Computed values

- Tl2SCl6 [#71]: DFT (r2SCAN) (remark: doubtful) reciprocal of the direction-averaged inverse hole effective mass 1.988 mₑ
- Al6As5Sb [P-4m2]: DFT (r2SCAN) (remark: doubtful) reciprocal of the direction-averaged inverse hole effective mass 0.299 mₑ
- CsSr2BiO5 [Immm], on the lattice of RbSr2BiO5: LMBJ (remark: doubtful) reciprocal of the direction-averaged inverse hole effective mass 3.506 mₑ
- B5N2P2As [#8]: BEEF-vdW (remark: doubtful) reciprocal of the direction-averaged inverse hole effective mass 0.354 mₑ
- CsK2Rb2F5 [#12]: DFT (r2SCAN) (remark: doubtful) reciprocal of the direction-averaged inverse hole effective mass 4.684 mₑ
- KHgInBr6 [#149]: TASK (remark: doubtful) reciprocal of the direction-averaged inverse hole effective mass 3.582 mₑ
- Rb2K3AuO2Te [#25]: DFT (r2SCAN) (remark: doubtful) reciprocal of the direction-averaged inverse hole effective mass 2.171 mₑ
- In2SSeTe [Cm]: DFT (PBEsol) (remark: doubtful: the gap is so narrow that the bands may be inverted) reciprocal of the direction-averaged inverse hole effective mass 0.619 mₑ
- LiAlS2 [P-3m1]: DFT (PBEsol) reciprocal of the direction-averaged inverse hole effective mass 0.638 mₑ, GH 43.22 GPa, Young's modulus (Voigt–Reuss–Hill average) 106.3 GPa, elastic modulus C11 161.9 GPa, elastic modulus C12 49.94 GPa
- GaTaO4 [I41md]: DFT (r2SCAN) reciprocal of the direction-averaged inverse hole effective mass 1.908 mₑ
- monochlorogermane (GeH3Cl) [#36]: DFT-LDA reciprocal of the direction-averaged inverse hole effective mass 0.989 mₑ
- CsRbLi2S2 [#99]: DFT (r2SCAN) reciprocal of the direction-averaged inverse hole effective mass 1.179 mₑ
- Pb2ScBiO6 [#148]: WC (remark: doubtful) reciprocal of the direction-averaged inverse hole effective mass 1.206 mₑ
- K2NaAg3Sb2 [#166]: DFT-LDA reciprocal of the direction-averaged inverse hole effective mass 0.630 mₑ
- SnBiO2Br [#107]: r2SCAN+rVV10 reciprocal of the direction-averaged inverse hole effective mass 1.157 mₑ
- NaSnP [#160]: DFT (PBEsol) reciprocal of the direction-averaged inverse hole effective mass 0.477 mₑ, GH 13.35 GPa, Young's modulus (Voigt–Reuss–Hill average) 35.22 GPa, elastic modulus C11 81.33 GPa, elastic modulus C12 20.10 GPa
- RbKC2O2 [#63], ε_[010] = -1.5%, uniaxial: DFT (PBEsol) (remark: doubtful) reciprocal of the direction-averaged inverse hole effective mass 2.400 mₑ
- Cs2AuI [#160]: DFT (r2SCAN) (remark: doubtful) reciprocal of the direction-averaged inverse hole effective mass 3.688 mₑ
- C18H4Cl4N4S4 [P-1], at 2 GPa: DFT-LDA reciprocal of the direction-averaged inverse hole effective mass 1.032 mₑ
- Cd2AsBr [#122]: PBEsol+D3 reciprocal of the direction-averaged inverse hole effective mass 0.703 mₑ
- LuSi2NbO8 [I-4m2]: TM reciprocal of the direction-averaged inverse hole effective mass 4.951 mₑ
- K3Na3SbAs2H3 [#146]: DFT (r2SCAN) reciprocal of the direction-averaged inverse hole effective mass 0.848 mₑ, highest Γ-point phonon frequency of the simulation cell 2031 cm-1, ΔE_mix vs. P3m1 KNaSbH and P3m1 KNaAsH 2.768 meV atom⁻¹
- Li2CaSi [#216]: SCAN reciprocal of the direction-averaged inverse hole effective mass 0.607 mₑ
- BiOF [R-3m], +4.5% shear strain between [1-100] and [0001]: rVV10 (remark: doubtful) reciprocal of the direction-averaged inverse hole effective mass 1.669 mₑ